First-principles data

Li₂Rb₂S₄U in C2/m / r²SCAN+rVV10 / quadrupole coupling size (Li) 0.042 MHz / highest NQR line (Li) 0.023 MHz
FeMoO₆Y₂ in P2₁/c / r²SCAN+U / density 5.93 g/cm³ / energy above competing phases 29 meV/atom
As₂Na₂Th in P3̄m1, ε_biax = +1.2% in the (112̄0) plane / HSE / lowest optical phonon at the zone centre (negative if imaginary) 95.34 cm⁻¹
Ti2TaZn6 in P6/mmm / r²SCAN / volume 15 Å³ per atom
CoCuPt in P4mm, (110) facet, 3.8 Å thin film / GGA-PBEsol / work function 5.2 eV
Ca₃MgTe₄ in R3̄m / r²SCAN / shear modulus 26 GPa / Young's modulus 65 GPa
AlCOY in P6₃mc / r²SCAN / electron Frohlich coupling 1.00 / electron polaron binding 76 meV / electron polaron mass 0.62 m_e / hole Frohlich coupling 1.22 / hole polaron binding 94 meV / hole polaron mass 1.3 m_e
Ge₂SnSr₂ in Cmmm / r²SCAN / field gradient Vzz (Sr) 2.55 ×10²¹ V/m² / field gradient's asymmetry (Sr) 0.47 / quadrupole coupling size (Sr) 18.8 MHz / highest NQR line (Sr) 3.08 MHz / field gradient Vzz (Sn) -23.3 ×10²¹ V/m² / field gradient's asymmetry (Sn) 0.77